At the r2SCAN+U level, Rb2MnO4 (Pnma) shows a mean local plus induced spin moment per Mn atom of 1 μ_B.

At the r²SCAN level, ScV2 (I4/mmm, no. 139) (remark: With all its spins parallel, the crystal lies 34 meV per spin above this order in r2SCAN, which is far less than in the model. So its spins don't follow the model, and none of these values can be relied on) shows a mean local plus induced spin moment per V atom of 1.71 μ_B.

At the r2SCAN+U level, RbEuI3 (Cmcm) shows a mean local plus induced spin moment per Eu atom of 6.96 μ_B.

According to r²SCAN, Ni2RuIr2 (Immm, no. 71) has a mean local plus induced spin moment per Ni atom of 0.67 μ_B.